First-principles data

formula	space group	method	result
SrPBr	#107	MACE-MPA-0 (machine-learned potential)	conventional cell volume (Z = 2) 188.4 Å³; volume per atom 31.39 Å³
Mo2Ag2Cu	#107	r2SCAN+SOC	conventional cell volume 152.3 Å³; number of formula units Z 2
Cr6O11	#2	r2SCAN+U	conventional cell volume (34 atoms) 327.8 Å³; volume per atom 9.640 Å³
K2PbW2O8	#166	r2SCAN+rVV10	conventional cell volume (hexagonal axes) 639.2 Å³; number of atoms in the cell 39
Pd20AgAu3	#139	PET-OMat-S (machine-learned potential)	conventional cell volume 754.8 Å³; number of atoms in the cell 48
Y2ZnSb4	#115	HSE06	conventional cell volume 183.1 Å³; number of formula units Z 1; volume per atom 26.16 Å³
InGaAs2	#8	PBE	conventional cell volume 640.2 Å³; number of atoms in the cell 24
MoIr	#123	r2SCAN+D3(BJ)-ATM	conventional cell volume (Z = 1) 29.34 Å³
Al4As3Sb	Cm	PBEsol	conventional cell volume 390.7 Å³; number of formula units Z 2; volume per atom 24.42 Å³
Mg2Hg2S3Se	#160	HISS	conventional cell volume (hexagonal axes) 594.5 Å³; number of formula units Z 3; volume per atom 24.77 Å³
KScHf2O6	#123	r²SCAN	conventional cell volume (Z = 1) 131.2 Å³; volume per atom 13.12 Å³
CdMn3S4	#215	r²SCAN	conventional cell volume 178.9 Å³; number of atoms in the cell 8